formula & symmetry & theory & result \\
\hline
tetragonal Zr-Pt-Ni compound Zr4PtNi & P4/mmm, #123 & r2SCAN+rVV10 & volume of the unit cell (6 atoms) 114.5 Å³ \\
monoclinic Hg3MgSe3Te & Cm, #8 & GGA-PBEsol & unit cell volume 475.7 Å³; number of formula units Z 2 \\
trigonal lanthanum silver zinc antimonide LaAgZnSb2 & P3m1, #156 & LDA & unit-cell volume (5 atoms) 126.8 Å³ \\
Zn2(CO3)S & P2 & r2SCAN+rVV10 & volume of the conventional unit cell (Z = 10) 847.0 Å³; volume per atom 12.10 Å³ \\
InAl2As2Bi & Pm & PBEsol+D3 & cell volume (12 atoms) 319.9 Å³ \\
Sn7Si & I-42m & GGA-PBE & volume of the unit cell 428.0 Å³; number of formula units Z 2; volume per atom 26.75 Å³ \\
Pt4SSe4Te3 & P3m1 & PBE+D3(BJ) & cell volume V 250.7 Å³; number of formula units Z 1 \\
tetragonal Ge2O8TiZr & I-4m2, #119 & GGA-PBEsol & volume of the conventional unit cell 266.9 Å³; number of formula units Z 2 \\
tetragonal Li-Cd-Ag compound Li2Cd2Ag & P4/m, #83 & GGA-PBEsol & cell volume 172.7 Å³; number of atoms in the cell 10; volume per atom 17.27 Å³ \\
Y2C2S & C2/c & r²SCAN & unit cell volume (Z = 4) 344.8 Å³; volume per atom 17.24 Å³ \\
breyite (CaSiO3) & P-1 & r²SCAN & cell volume 375.9 Å³; number of formula units Z 6 \\
B20 CoSi & P2_13, #198 & WC & unit cell volume 85.44 Å³; number of formula units Z 4 \\
orthorhombic yttrium manganese carbide YMnC2 & Amm2, #38 & r²SCAN & volume of the unit cell 102.2 Å³; number of atoms in the cell 8 \\
Sr3Mg2Cu2As4 & P-3m1 & GGA-PBEsol & cell volume V (Z = 1) 251.2 Å³ \\
zincblende SZn & F-43m, #216 & GGA-PBE & volume of the conventional unit cell 160.5 Å³; number of atoms in the cell 8 \\
orthorhombic Hg2O4Si & Fddd, #70 & r²SCAN & cell volume (56 atoms) 800.8 Å³; volume per atom 14.30 Å³ \\
rhombohedral scandium oxide Sc2O3 & R-3c, #167 & r²SCAN & cell volume (hexagonal axes) 353.5 Å³; number of formula units Z 6; volume per atom 11.78 Å³ \\
rhombohedral lanthanum lutetium aluminum oxide LaLuAl2O6 & R32, #155 & HSE & unit cell volume (hexagonal axes, 30 atoms) 312.3 Å³ \\
cubic Mg-La compound Mg2La & Fd-3m, #227 & GGA-PBEsol & unit cell volume (Z = 8) 653.7 Å³ \\
AlWO4 & P-1 & HSE & unit cell volume 117.2 Å³; number of atoms in the cell 12; volume per atom 9.770 Å³ \\
MgZn2O3 & P-3m1 & SevenNet-0 (machine-learned potential) & cell volume V (Z = 1) 60.03 Å³ \\
trigonal Mn-Co-Al compound Mn2Co3Al & P-3m1, #164 & MACE-MPA-0 (machine-learned potential) & unit-cell volume 141.0 Å³; number of formula units Z 2; volume per atom 11.75 Å³ \\
tetragonal copper zinc chloride Cu2ZnCl4 & I-4, #82 & r²SCAN & unit-cell volume (14 atoms) 300.3 Å³ \\
crednerite CuMnO2 & - & revTPSS & unit cell volume (Z = 2) 90.88 Å³ \\